{"compound": "Zr3Co2Cu", "space_group": "P4/mmm", "method": "r2SCAN meta-GGA", "volume [Å³ per atom]": 16.3}